DFT results

1. AuPd5Ge (space group P4/mmm, no. 123): DFT (r2SCAN) interband ε2 (3 eV) 12, interband ε2 (5 eV) 5.5
2. SnZn2Rh4Co (space group P4/mmm, no. 123): DFT (r2SCAN) states at the Fermi level 0.27 per eV per atom
3. MgSeO4 (space group I-4, no. 82): BLYP mean electron effective mass 0.68 m_e
4. CaPdGa2Al (space group Imm2): DFT (r2SCAN) electrons per atom (filled shells, Pd 4d) 9.4, band centre from the Fermi level (filled shells, Pd 4d) -3.63 eV, electrons per atom (filled shells, Ga 4s) 1.2, band centre from the Fermi level (filled shells, Ga 4s) -6.43 eV, electrons per atom (filled shells, Ga 4p) 2.4, band centre from the Fermi level (filled shells, Ga 4p) -2.95 eV
5. Pd2Lu7Te2 (space group Imm2, no. 44): DFT (r2SCAN) shear modulus 33.7 GPa, Young's modulus 87.2 GPa, Poisson ratio 0.29, density 10 g/cm³, hydrostatic bulk modulus 69.9 GPa, universal anisotropy index 0.24
6. InHg2AgS4 (space group Cm, no. 8): r2SCAN+rVV10 absorption of a small sphere in water (400 to 700 nm) 5.6 μm²/μm³, absorption of a small sphere in water (700 to 1350 nm) 2.4 μm²/μm³
7. Rh2CrS4 (space group Fd-3m, no. 227): DFT (r2SCAN) net magnetic moment 0.00 μB/atom
8. Sc4SbTe4 (space group C2/m, no. 12): r2SCAN+rVV10 density 5.44 g/cm³, energy above competing phases 6 meV/atom, cohesive energy 4.67 eV/atom, states at Fermi level 0.30 per eV per atom
9. Ga16La8O35S (space group Cm, no. 8): r2SCANh formation energy -2.57 eV/atom
10. 2H-AlN, yttrium–calcium defect pair (YAl–CaAl): hybrid DFT (HSE06) net spin moment (charge +1) 2 μB, net spin moment (charge 0) 1 μB, net spin moment (charge -1) 0 μB
11. In3IrMg3Ge2 (space group P-62m, no. 189): DFT (r2SCAN) quadrupole coupling size (In) 153 MHz, highest NQR line (In) 24.3 MHz, field gradient's asymmetry (Ge) 0.00
12. Mn3MgCuO8 (space group Cm, no. 8): r2SCAN+U Curie Weiss temperature 84 K